First-principles data

Calculations on tetragonal SrCu2As2 (space group I4/mmm) with PBEsol yield a lowest zone-center optical phonon frequency (negative if imaginary) of -50.08 1/cm. Calculations on β-SrSi2 (space group I4_1/amd) with PET-OMAD-S (machine-learned potential) yield a lowest zone-center optical phonon frequency (negative if imaginary) of 119.6 1/cm. With PBEsol, we obtain for Li2CN2 (space group I4/mmm) a lowest zone-center optical phonon frequency (negative if imaginary) of 285.5 1/cm and a basal-plane (⊥ c) lattice thermal conductivity at T = 300 K of 16.61 W/(m K). Calculations on cubic LiGa (space group Fd-3m) with MACE-MPA-0 (machine-learned potential) yield a lowest zone-center optical phonon frequency (negative if imaginary) of 152.3 1/cm. Calculations on trigonal TiAgIn2 (space group P3m1) with MACE-MPA-0 (machine-learned potential) yield a lowest zone-center optical phonon frequency (negative if imaginary) of 27.77 1/cm. Calculations on trigonal La2O2Se (space group P-3m1) (uniaxial [0001] strain of +2.25%) with PBEsol yield a lowest zone-center optical phonon frequency (negative if imaginary) of 101.4 1/cm, a mean phonon thermal conductivity κph at a temperature of 300 K of 9.657 W/(m K), a basal-plane (⊥ c) lattice thermal conductivity at T = 300 K of 10.67 W/(m K), a lattice thermal conductivity in the c direction at 300 K of 7.635 W/(m K) and an isotopically pure lattice thermal conductivity κ_pure at 300 K, averaged over x, y and z of 9.891 W/(m K). Calculations on rhombohedral CaSnN2 (space group R-3m) with PET-OMat-S (machine-learned potential) yield a lowest zone-center optical phonon frequency (negative if imaginary) of 53.68 1/cm. With rigid-ion Morse (force field), we obtain for rutile GeO2 a lowest zone-center optical phonon frequency (negative if imaginary) of 217.8 1/cm. Calculations on tetragonal W2RhAl5 (space group P4/mmm) with PBEsol yield a lowest zone-center optical phonon frequency (negative if imaginary) of 81.56 1/cm, a ρph(300 K) in the ab plane of 55.28 micro-ohm cm, a ρph(300 K) along c of 75.66 micro-ohm cm, an EPC constant λ of 0.624 and an electron mean free path at 300 K of 2.910 nm. Calculations on cubic Cs2NiF6 (space group Fm-3m) with PBEsol yield a lowest zone-center optical phonon frequency (negative if imaginary) of 61.43 1/cm. With PET-OMat-S+D3(BJ) (machine-learned potential), we obtain for tetragonal Li2HgI4 (space group I-4) a lowest zone-center optical phonon frequency (negative if imaginary) of 30.88 1/cm. With r2SCAN, we obtain for trigonal AgIn (space group P-3m1) a lowest zone-center optical phonon frequency (negative if imaginary) of 32.90 1/cm.